First-principles data

SrLa3Ru (space group Pm-3m) by r²SCAN -> conventional cell volume 186.8 Å³, number of formula units Z 1
Nb2Mo5Co (space group Pmmm) by HISS -> conventional cell volume (8 atoms) 123.9 Å³
LaAlSiO5 (space group C2/c) by LAK -> conventional cell volume 372.9 Å³, number of formula units Z 4
Ba4Mg4Bi2SbAsH4 (space group Pm) by WC -> conventional cell volume 393.5 Å³, number of atoms in the cell 16
Y3C (space group Immm) by GGA-PBEsol (remark: doubtful: it relaxed to a cell whose proportions differ from the given one's by over 8%) -> conventional cell volume 197.2 Å³, number of formula units Z 2
SrAgSF (space group P4/nmm) by r²SCAN -> conventional cell volume 150.9 Å³, number of atoms in the cell 8
In4P3N (space group Cm) by r2SCAN+D4 -> conventional cell volume (16 atoms) 363.2 Å³
YSi5 (space group P-3m1) by r²SCAN -> conventional cell volume 1428 Å³, number of formula units Z 12